{"formula": "V12P7", "sg": "P-6", "xc": "r²SCAN", "unit cell volume (Z = 1) [Å³]": 239.2}
{"formula": "tetragonal Ba2TiRuO6", "sg": "P4/mmm, No. 123", "xc": "GGA-PBEsol", "conventional cell volume [Å³]": 124.6, "number of formula units Z": 1, "volume per atom [Å³]": 12.46}
{"formula": "orthorhombic PbO", "sg": "Pnma, No. 62", "xc": "r²SCAN+rVV10", "unit cell volume [Å³]": 150.2, "number of atoms in the cell": 8, "volume per atom [Å³]": 18.78}
{"formula": "omega-phase Ti", "xc": "DFT-LDA", "unit cell volume (3 atoms) [Å³]": 47.79, "volume per atom [Å³]": 15.93}
{"formula": "TaTiNb2O8", "sg": "Pmmm", "xc": "GGA-PBEsol", "remark": "doubtful", "cell volume [Å³]": 136.9, "number of atoms in the cell": 12}
{"formula": "rock salt CdO", "xc": "MACE-MPA-0 (machine-learned potential)", "cell volume (Z = 4) [Å³]": 108.8, "volume per atom [Å³]": 13.59}
{"formula": "RuFe3Zn4", "sg": "P4/mmm", "xc": "r²SCAN", "cell volume V [Å³]": 103.5, "number of atoms in the cell": 8, "volume per atom [Å³]": 12.94}
{"formula": "Hf2CrN", "sg": "P-3m1", "xc": "r²SCAN", "cell volume V (8 atoms) [Å³]": 123.7}
{"formula": "tetragonal In2PSb", "sg": "P-4m2, No. 115", "xc": "vdW-DF-cx", "conventional cell volume [Å³]": 122.6, "number of formula units Z": 1}
{"formula": "orthorhombic PbTa2O6", "sg": "Pnma, No. 62", "xc": "PET-OMAD-S (machine-learned potential)", "unit cell volume (Z = 4) [Å³]": 479.7}
{"formula": "Fe3Rh4Ga", "sg": "P4/mmm", "xc": "r²SCAN", "volume of the conventional unit cell (8 atoms) [Å³]": 107.1}
{"formula": "cubic FeAl", "sg": "Pm-3m, No. 221", "xc": "DFT-LDA", "unit-cell volume (2 atoms) [Å³]": 22.46}
{"formula": "monoclinic C2H3AgN4", "sg": "C2/c, No. 15", "xc": "r²SCAN+rVV10", "volume of the conventional unit cell (80 atoms) [Å³]": 800.8}
{"formula": "Na2TlBiIBr5", "sg": "P1", "xc": "r²SCAN", "cell volume V (10 atoms) [Å³]": 354.3}
{"formula": "monoclinic Ca2Fe2Ge2N", "sg": "C2/m, No. 12", "xc": "r²SCAN", "unit cell volume (14 atoms) [Å³]": 237.3, "volume per atom [Å³]": 16.95}
{"formula": "orthorhombic Ca3GeO", "sg": "Imma, No. 74", "xc": "MACE-MPA-0 (machine-learned potential)", "unit cell volume (Z = 4) [Å³]": 434.6}
{"formula": "orthorhombic Mg5Pt6Ag", "sg": "Immm, No. 71", "xc": "r²SCAN", "volume of the conventional unit cell (24 atoms) [Å³]": 373.7}
{"formula": "triclinic Ca13Rh2", "sg": "P-1, No. 2", "xc": "r²SCAN", "volume of the conventional unit cell (15 atoms) [Å³]": 571.8}
{"formula": "orthorhombic Cu4As7TeO24", "sg": "Pmm2, No. 25", "xc": "r²SCAN", "conventional cell volume [Å³]": 351.0, "number of atoms in the cell": 36}
{"formula": "triclinic InHS", "sg": "P-1, No. 2", "xc": "PET-OMAD-S+D3(BJ) (machine-learned potential)", "remark": "doubtful: it relaxed to a cell whose proportions differ from the given one's by over 8%", "volume of the conventional unit cell (6 atoms) [Å³]": 119.8}
{"formula": "tetragonal GeGa2S4", "sg": "I-4m2, No. 119", "xc": "MACE-MPA-0 (machine-learned potential)", "unit cell volume [Å³]": 279.9, "number of formula units Z": 2, "volume per atom [Å³]": 19.99}
{"formula": "cubic W4Ir3RhNi16", "sg": "P-43m, No. 215", "xc": "GGA-PBEsol", "cell volume [Å³]": 276.7, "number of atoms in the cell": 24}
{"formula": "trigonal Sc3ZrN", "sg": "P3m1, No. 156", "xc": "r²SCAN", "unit cell volume [Å³]": 96.20, "number of atoms in the cell": 5}
{"formula": "rhombohedral Ba2Cu2Te", "sg": "R-3m, No. 166", "xc": "GGA-PBEsol", "conventional cell volume (hexagonal axes) [Å³]": 453.4, "number of atoms in the cell": 15}
{"formula": "cubic Ba2ScTeO6", "sg": "Fm-3m, No. 225", "xc": "r²SCAN", "cell volume [Å³]": 577.6, "number of formula units Z": 4}
{"formula": "monoclinic LaTaO4", "sg": "P21, No. 4", "xc": "GGA-PBEsol", "volume of the conventional unit cell (Z = 2) [Å³]": 149.5, "volume per atom [Å³]": 12.46}
{"formula": "tetragonal Ni9ZnSn2", "sg": "P4/mmm, No. 123", "xc": "GGA-PBEsol", "unit cell volume [Å³]": 143.2, "number of atoms in the cell": 12, "volume per atom [Å³]": 11.93}
{"formula": "tetragonal ordered Sn0.8Ge0.2Te", "sg": "I4, No. 79", "xc": "r²SCAN", "unit-cell volume [Å³]": 633.2, "number of atoms in the cell": 20}
{"formula": "tetragonal Co3Cu", "sg": "I4/mmm, No. 139", "xc": "EAM (force field)", "volume of the unit cell [Å³]": 90.31, "number of atoms in the cell": 8, "volume per atom [Å³]": 11.29}
{"formula": "cubic ordered Cd0.25Zn0.75S", "sg": "P-43m, No. 215", "xc": "Stillinger-Weber (force field)", "volume of the unit cell [Å³]": 168.6, "number of atoms in the cell": 8}
{"formula": "monoclinic ThBC", "sg": "C2/m, No. 12", "xc": "r²SCAN+rVV10", "unit cell volume (Z = 4) [Å³]": 181.3, "volume per atom [Å³]": 15.11}
{"formula": "monoclinic Sc3InAl2N6", "sg": "Cm, No. 8", "xc": "GGA-PBEsol", "remark": "doubtful: it relaxed to a cell whose proportions differ from the given one's by over 8%", "unit cell volume (Z = 2) [Å³]": 313.6, "volume per atom [Å³]": 13.07}